Q: What does r²SCAN shifted to the HSE06 gap give for ordered Ta1.5Nb0.5S3 [No. 182]?
A: The refractive index at long wavelengths is 3.95, the electronic permittivity is 15.6, the refractive index at 589 nm is 3.86, the birefringence at long wavelengths is 0.001, the birefringence at 589 nm is 0.068 and the onset of direct absorption at 1 per μm is 0.80 eV.

Task: estimate the r²SCAN+U+rVV10 result for ordered Hf0.5Ti0.5Cl3 [No. 163].
Answer: sizes of spin moments (with spin-orbit coupling, Ti) 1.52 μB

Q: What does DFT (r2SCAN) give for the La_Ca–V_F complex in fluorite CaF2 (remark: La_Ca–v_F(+2) is lower with its parts further apart)?
A: The binding energy (positive if they attract) (La_Ca(+1) + v_F(+1) → La_Ca–v_F(+2)) is -0.89 eV.

Task: estimate the DFT (r2SCAN) result for Lu4Hf3O12 [No. 2].
Answer: shear modulus 83.3 GPa, Young's modulus 217 GPa, Poisson ratio 0.30, density 9.94 g/cm³, hydrostatic bulk modulus 184 GPa and universal anisotropy index 0.40